DFT results

VZr$_{7}$Pb$_{8}$O$_{24}$ (space group Pm-3m, no. 221) by r2SCANh => conventional cell volume (40 atoms) 558.8 Å³
V$_{3}$Si (space group P4/mmm, no. 123) by DFT (LDA) => conventional cell volume (Z = 1) 49.72 Å³
51R-SiC (space group R3m, no. 160) by r2SCAN+D4 => conventional cell volume (hexagonal axes, 102 atoms) 1047 Å³, volume per atom 10.26 Å³
ZrSSe (space group R3m, no. 160) by DFT (LDA) => conventional cell volume (hexagonal axes, Z = 3) 199.2 Å³